First-principles data

With HSE06, we obtain for O-site N adjacent to Hf-site Sn (NO–SnHf) in monoclinic hafnia (space group P21/c, #14) (remark: some electrons of N_O–Sn_Hf(-3) may be the host's own) a binding energy of the complex (N(O)⁻ + Sn(Hf)²⁻ ⇌ (N(O)–Sn(Hf))³⁻, energy released on pairing) of -0.68 eV. Calculations on Hf on In's site next to interstitial O in bixbyite In2O3 (space group Ia-3) with PBE0 yield a binding energy of the complex (Hf(In)⁺ + O(i)⁺ ⇌ (Hf(In)–O(i))²⁺, energy released on pairing) of -0.10 eV, a binding energy of the complex (Hf(In)⁺ + O(i)⁰ ⇌ (Hf(In)–O(i))⁺, energy released on pairing) of 0.64 eV and a binding energy of the complex (Hf(In)⁺ + O(i)²⁻ ⇌ (Hf(In)–O(i))⁻, energy released on pairing) of 1.43 eV.